Computed values

- rocksalt lutetium monoselenide: DFT-r2SCAN elastic stiffness C11 230 GPa, elastic stiffness C12 24.8 GPa, elastic stiffness C44 10.9 GPa
- Al$_{11}$Mg$_{17}$Ge [Cm]: DFT-r2SCAN elastic stiffness C11 101 GPa, elastic stiffness C12 30.5 GPa, elastic stiffness C13 29.4 GPa, elastic stiffness C22 87.6 GPa, elastic stiffness C23 44.4 GPa, elastic stiffness C33 90.1 GPa
- Mg6Pd5Zn [Immm]: DFT-r2SCAN elastic stiffness C44 58.8 GPa, elastic stiffness C55 12.1 GPa, elastic stiffness C66 61.0 GPa
- Fe$_{3}$B$_{2}$ [Immm]: DFT-r2SCAN elastic stiffness C11 323 GPa, elastic stiffness C12 154 GPa, elastic stiffness C13 192 GPa, elastic stiffness C22 438 GPa, elastic stiffness C23 83.1 GPa, elastic stiffness C33 358 GPa
- ZnSr$_{2}$P$_{2}$ [Cmc2$_{1}$]: r²SCAN+rVV10 and r²SCAN elastic stiffness C11 119 GPa, elastic stiffness C12 36.0 GPa, elastic stiffness C13 31.5 GPa, elastic stiffness C22 67.6 GPa, elastic stiffness C23 42.3 GPa, elastic stiffness C33 74.0 GPa
- CeAsO$_{3}$ [P2$_{1}$/c]: r²SCAN+U elastic stiffness C46 3.4 GPa
- Pd4Pt2Au3 [C2/m]: DFT-r2SCAN elastic stiffness C46 0.0 GPa
- dibarium silicide [Pnma]: DFT-r2SCAN elastic stiffness C11 33.7 GPa, elastic stiffness C12 15.1 GPa, elastic stiffness C13 18.6 GPa, elastic stiffness C22 41.5 GPa, elastic stiffness C23 16.4 GPa, elastic stiffness C33 43.9 GPa
- C$_{12}$H$_{10}$BiCl$_{3}$N$_{2}$ [P$\bar{1}$]: r²SCAN+rVV10 elastic stiffness C45 -1.2 GPa, elastic stiffness C46 1.9 GPa, elastic stiffness C56 -0.5 GPa
- AuFeSc$_{2}$C [P4/mmm]: DFT-r2SCAN elastic stiffness C11 256 GPa, elastic stiffness C12 48.6 GPa, elastic stiffness C13 62.6 GPa, elastic stiffness C33 322 GPa, elastic stiffness C44 55.2 GPa, elastic stiffness C66 60.4 GPa
- WMoNi2P4 [P-6m2]: DFT-r2SCAN elastic stiffness C11 328 GPa, elastic stiffness C12 131 GPa, elastic stiffness C13 134 GPa, elastic stiffness C33 372 GPa, elastic stiffness C44 151 GPa
- Fe$_{11}$VSi$_{4}$ [R$\bar{3}$m]: DFT-r2SCAN elastic stiffness C11 315 GPa, elastic stiffness C12 105 GPa, elastic stiffness C13 74.7 GPa, elastic stiffness C33 393 GPa, elastic stiffness C44 72.0 GPa, elastic stiffness C14 50.3 GPa